Sc₂MgIn₉ (P4/mmm, #123) was studied in r²SCAN, where its states at the Fermi level per eV per atom of its element (Sc 3d) equals 0.72, its states at the Fermi level per eV per atom of its element (In 5s) equals 0.14 and its states at the Fermi level per eV per atom of its element (In 5p) equals 0.27. Within r²SCAN+rVV10, C32H32N2O4S4 (P-1) is found to have a field gradient Vzz (N) of -7.42 ×10²¹ V/m², a field gradient's asymmetry (N) of 0.06, a quadrupole coupling size (N) of 3.67 MHz and a highest NQR line (N) of 2.81 MHz.